Compound; Theory; Mass density ρm [g/cc]; Total atom concentration [atoms/nm³]; Average cation coordination number
amorphous Al42Si41Ta17 oxide; a learned potential; 3.384; 70.083; 4.289